Calculated properties

At the rVV10 level, haydeeite (Cu3Mg(OH)6Cl2) shows a m_spin(Cu) of 0.61 μB.